Computed values

Task: estimate the r²SCAN result for Mg$_5$Pt$_6$Ga [Immm].
Answer: permittivity at 633 nm (ε1) -7.3 and permittivity at 633 nm (ε2) 17

Q: What does r²SCAN+rVV10 give for Ga$_2$SnBi [P2$_1$/m]?
A: The permittivity at 633 nm (ε1) is -34 and the permittivity at 633 nm (ε2) is 15.

Q: What does r²SCAN give for Ca$_2$GaSn$_4$ [I4/mmm]?
A: The permittivity at 633 nm (ε1) is -22 and the permittivity at 633 nm (ε2) is 15.

Task: estimate the r²SCAN result for Y$_3$MgAg$_3$In$_2$ [Amm2].
Answer: permittivity at 633 nm (ε1) -5.1 and permittivity at 633 nm (ε2) 19

Task: estimate the r²SCAN result for Ca$_2$Pd$_7$InP$_3$ [I-4m2].
Answer: permittivity at 633 nm (ε1) -2.0 and permittivity at 633 nm (ε2) 17

Task: estimate the r²SCAN result for LiYPtGe$_2$ [I-4m2].
Answer: permittivity at 633 nm (ε1) 3.3 and permittivity at 633 nm (ε2) 13

Q: What does r²SCAN give for Sr$_2$MgCu$_3$As$_4$ [P-4m2]?
A: The permittivity at 633 nm (ε1) is 8.9 and the permittivity at 633 nm (ε2) is 5.4.

Q: What does r²SCAN+rVV10 give for germanium monosulfide [Amm2]?
A: The permittivity at 633 nm (ε1) is 20 and the permittivity at 633 nm (ε2) is 7.0.

Task: estimate the r²SCAN result for Ti$_4$SiB [P4/mcc].
Answer: permittivity at 633 nm (ε1) 5.6 and permittivity at 633 nm (ε2) 18

Q: What does r²SCAN give for NbNiRhIn [F-43m]?
A: The permittivity at 633 nm (ε1) is 5.8 and the permittivity at 633 nm (ε2) is 23.

Q: What does r²SCAN give for HfTi2Ru [P4/mmm]?
A: The permittivity at 633 nm (ε1) is 3.2 and the permittivity at 633 nm (ε2) is 26.

Q: What does r²SCAN+rVV10 give for CrTe2 [Cmce]?
A: The permittivity at 633 nm (ε1) is 4.5 and the permittivity at 633 nm (ε2) is 8.3.

Q: What does r²SCAN give for Sc$_4$IrZn$_3$ [P4/mmm]?
A: The permittivity at 633 nm (ε1) is -1.7 and the permittivity at 633 nm (ε2) is 16.

Q: What does r²SCAN give for Nb$_3$AsN [Cmcm]?
A: The permittivity at 633 nm (ε1) is -2.7 and the permittivity at 633 nm (ε2) is 21.

Q: What does r²SCAN give for NbNi$_4$Cu [F-43m]?
A: The permittivity at 633 nm (ε1) is -7.7 and the permittivity at 633 nm (ε2) is 23.

Task: estimate the r²SCAN result for ordered MgTa$_{0.5}$Nb$_{0.5}$N$_2$ [P2/m].
Answer: permittivity at 633 nm (ε1) 1.3 and permittivity at 633 nm (ε2) 0.76

Q: What does r²SCAN give for BaPdZrS3 [P21/m]?
A: The permittivity at 633 nm (ε1) is 11 and the permittivity at 633 nm (ε2) is 3.6.

Task: estimate the r²SCAN result for Zr4ZnGeC2 [P-6m2].
Answer: permittivity at 633 nm (ε1) -0.01 and permittivity at 633 nm (ε2) 18

Q: What does r²SCAN give for Pd$_3$Pt$_4$Cu [C2/m]?
A: The permittivity at 633 nm (ε1) is -21 and the permittivity at 633 nm (ε2) is 21.

Task: estimate the r²SCAN result for NpSi [Cmcm].
Answer: permittivity at 633 nm (ε1) 4.7 and permittivity at 633 nm (ε2) 16

Q: What does r²SCAN give for Ti$_4$CrIn$_3$ [P4/mmm]?
A: The permittivity at 633 nm (ε1) is 4.4 and the permittivity at 633 nm (ε2) is 21.

Task: estimate the r²SCAN result for BaCu3Ga2 [C2/m].
Answer: permittivity at 633 nm (ε1) -4.9 and permittivity at 633 nm (ε2) 13

Task: estimate the r²SCAN result for BaPt$_2$ZnGa [I-4m2].
Answer: permittivity at 633 nm (ε1) -5.5 and permittivity at 633 nm (ε2) 14

Q: What does r²SCAN give for MoNi$_3$P$_2$ [Pmc2$_1$]?
A: The permittivity at 633 nm (ε1) is 6.0 and the permittivity at 633 nm (ε2) is 21.